| compound | space group | case | functional | CRTA Seebeck coefficient α at an n-type doping level of 10²¹ cm⁻³ and 600 K [μV/K] | m*_cond (n-type, n = 10²¹ cm⁻³, T = 600 K) [mₑ] | Fermi surface complexity factor at an electron concentration of 10²¹ cm⁻³ and 600 K | doping-optimized n-type power factor at 600 K for a 10 fs scattering time [μW/(cm K²)] | best-axis power factor S²σ at optimal electron doping at 600 K for a relaxation time of 10 fs [μW/(cm K²)] | best-to-worst-axis S²σ ratio at 600 K, at the electron concentration that maximises the best-axis S²σ |
|---|---|---|---|---|---|---|---|---|---|
| orthorhombic SrO2 | Cmce, No. 64 | temperature: 600, bands: hse06, doping: 21 | Boltzmann transport at a constant relaxation time (r²SCAN's bands fitted to HSE06's, with spin-orbit coupling) | -246 | 1.27 | 13.2 | 134.5 | 368.2 | 30.8 |
| γ-Li3N | - | temperature: 600, bands: hse06, doping: 21 | Boltzmann transport at a constant relaxation time (r²SCAN's bands fitted to HSE06's, with spin-orbit coupling) | -88 | 0.77 | 2.8 | 30.3 | 30.3 | 1.0 |